Simulation summary

Compound & Space group & Case & experiment & Method & Remark & Result \\
\hline
Pt2CuSi4 & R-3m & - & - & r2SCAN meta-GGA & - & D$_{calc}$ 8.67 g/cc; ΔE vs. competing phases 78 meV/atom; energy of cohesion 5.17 eV/atom; DOS at E$_F$ 0.33 per eV per atom \\
glassy TiO$_2$–ZrO$_2$–Ta$_2$O$_5$ (57.8 mol% TiO$_2$, 35.3 mol% ZrO$_2$, 7 mol% Ta$_2$O$_5$) & - & - & - & r2SCAN+rVV10 & a learned potential made the glass & material density 5.120 g/cc; Young modulus 120.784 GPa; mean cation coordination number 5.995; average bond distance 2.020 Å; ΔE$_f$ -3.375 eV/atom \\
La3ZnO & Imma & - & - & r2SCAN+rVV10 & - & D$_{calc}$ 6.66 g/cc; ΔE vs. competing phases 14 meV/atom; energy of cohesion 4.82 eV/atom; DOS at E$_F$ 0.62 per eV per atom \\
LaAg$_3$AlTa$_3$O$_{12}$ & R$\bar{3}$c & - & - & r2SCAN meta-GGA & - & D$_{calc}$ 8.48 g/cc; ΔE vs. competing phases 69 meV/atom; energy of cohesion 6.25 eV/atom \\
Dy$_2$VO$_5$ & Pnma & - & - & r2SCAN+U & - & D$_{calc}$ 7.18 g/cc; ΔE vs. competing phases -5 meV/atom \\
niobium monotelluride & P$\bar{6}$m2 & - & - & r2SCAN+rVV10 & - & D$_{calc}$ 8.54 g/cc; energy of cohesion 4.87 eV/atom; DOS at E$_F$ 0.652 per eV per atom \\
Zr$_3$Ta$_2$Ga$_3$ & P6$_3$/mcm & - & - & r2SCAN+rVV10 & - & D$_{calc}$ 9.43 g/cc; ΔE vs. competing phases 3 meV/atom; energy of cohesion 6.02 eV/atom; DOS at E$_F$ 0.37 per eV per atom \\
glassy Cu$_{74}$N$_{26}$ (at.%) & - & - & - & r2SCAN meta-GGA & a learned potential made the glass & material density 6.325 g/cc; mean coordination number ⟨r⟩ 8.667; average bond distance 2.404 Å; ΔE$_f$ 0.348 eV/atom \\
OsInGa & Fdd2 & - & - & r2SCAN+rVV10 & - & D$_{calc}$ 12.84 g/cc; ΔE vs. competing phases 256 meV/atom; energy of cohesion 4.65 eV/atom \\
AlGeSe3 & R-3 & - & - & rev-vdW-DF2 & - & D$_{calc}$ 4.78 g/cc; ΔE vs. competing phases 5 meV/atom \\
SrH$_2$CaO$_2$BrCl & Cm & - & - & r2SCAN meta-GGA & - & D$_{calc}$ 3.111 g/cc; average nearest-neighbor distance ⟨d$_{NN}$⟩ 1.776 Å; cell parameter a 10.66 Å; unit cell dimension b 4.135 Å; c 7.005 Å; β (conventional cell) 106.7 deg \\
Sc$_2$MgN & Cmcm & - & - & r2SCAN meta-GGA & - & D$_{calc}$ 3.07 g/cc \\
SiP$_3$H & R3 & - & - & r2SCAN meta-GGA & - & D$_{calc}$ 2.29 g/cc; ΔE vs. competing phases 122 meV/atom; energy of cohesion 3.42 eV/atom \\
Ni6CoSi7 & P4/mmm & - & - & DFT (PBEsol) & - & D$_{calc}$ 6.606 g/cc; average nearest-neighbor distance ⟨d$_{NN}$⟩ 2.410 Å; cell parameter a 2.765 Å; c 19.97 Å; average Ni-site bond length (first coordination sphere) 2.500 Å \\
CsAuSn$_{15}$Te$_{15}$ & P1 & - & - & r2SCAN meta-GGA & - & D$_{calc}$ 6.23 g/cc; ΔE vs. competing phases 44 meV/atom; energy of cohesion 2.99 eV/atom \\
Y$_4$Ni$_3$Ge & Pmm2 & - & - & r2SCAN meta-GGA & - & D$_{calc}$ 5.99 g/cc; ΔE vs. competing phases 39 meV/atom; energy of cohesion 4.82 eV/atom; DOS at E$_F$ 0.72 per eV per atom \\
TaSbO$_4$ & Pbcn & - & TaSbO4 (stibiotantalite, Pna21): density = 7.5 g/cm³ (single crystal, specific gravity) & r2SCAN+rVV10 & - & D$_{calc}$ 7.25 g/cc; ΔE vs. competing phases 148 meV/atom; energy of cohesion 6.08 eV/atom \\
Li$_2$MgZnAs$_2$ & P$\bar{4}$m2 & 1/1 superlattice & - & r2SCAN meta-GGA & - & D$_{calc}$ 3.828 g/cc; average nearest-neighbor distance ⟨d$_{NN}$⟩ 2.604 Å; cell parameter a 4.268 Å; c 6.035 Å; Mg–neighbour distance averaged over the 4 closest atoms 2.643 Å; Zn–neighbour distance averaged over the 4 closest atoms 2.585 Å \\
WTaNbAl$_9$ & Fmm2 & - & - & r2SCAN meta-GGA & - & D$_{calc}$ 6.295 g/cc; average nearest-neighbor distance ⟨d$_{NN}$⟩ 2.690 Å; cell parameter a 5.403 Å; unit cell dimension b 8.440 Å; c 16.21 Å; average nearest-neighbor distance at the 12-coordinate W site 2.794 Å \\
glassy HfO$_2$–Al$_2$O$_3$–Nb$_2$O$_5$–PbO (54.3 mol% HfO$_2$, 20.5 mol% Al$_2$O$_3$, 11.9 mol% Nb$_2$O$_5$, 13.2 mol% PbO) & - & - & - & r2SCAN+rVV10 & a learned potential made the glass & material density 6.826 g/cc; Young modulus 122.695 GPa; mean cation coordination number 5.632; average bond distance 2.050 Å; ΔE$_f$ -3.228 eV/atom \\
TmOsH$_5$ & Cmcm & - & - & r2SCAN meta-GGA & - & D$_{calc}$ 10.32 g/cc; ΔE vs. competing phases -77 meV/atom \\
LiTaSe$_3$ & R3c & - & - & DFT (PBEsol) & - & D$_{calc}$ 6.608 g/cc; average nearest-neighbor distance ⟨d$_{NN}$⟩ 2.487 Å; cell parameter a 6.526 Å; c 17.37 Å; average nearest-neighbor distance at the 4-coordinate Se site 2.619 Å \\
Zn$_5$S$_4$Te & P3m1 & - & - & r2SCAN meta-GGA & - & D$_{calc}$ 4.549 g/cc; average nearest-neighbor distance ⟨d$_{NN}$⟩ 2.360 Å; cell parameter a 3.911 Å; c 32.11 Å; average nearest-neighbor distance at the 4-coordinate Zn site 2.403 Å \\
glassy Si$_{0.66}$B$_{0.34}$O$_{1.7}$N$_{0.09}$ & - & - & - & r2SCAN+rVV10 & a learned potential made the glass & material density 2.139 g/cc; Young modulus 51.851 GPa; mean cation coordination number 3.638; average bond distance 1.559 Å; ΔE$_f$ -2.703 eV/atom \\